Task: estimate the vdW-DF2 result for V2Cr2Al5 (Immm).
Answer: unit cell volume (18 atoms) 261.3 Å³

Task: estimate the DFT-r2SCAN result for Ti2NbCo3 (Imma).
Answer: unit cell volume (24 atoms) 330.7 Å³ and volume per atom 13.78 Å³

Q: What does MACE-MPA-0+D3(BJ) (machine-learned potential) give for Ce3TiO8 (C2/m)?
A: The unit cell volume is 296.2 Å³, the number of atoms in the cell is 24 and the volume per atom is 12.34 Å³.

Task: estimate the DFT-r2SCAN result for Zn19Hf3Zr16NbN40 (Cm).
Answer: unit cell volume (Z = 2) 1951 Å³